r2SCAN gives Na2FeScO4 (space group P2/m, no. 10) a total magnetic moment per formula unit of 0.00 μB.
r2SCAN+U gives CaCrO3 (space group Pnma, no. 62) a total magnetic moment per formula unit of 0.00 μB.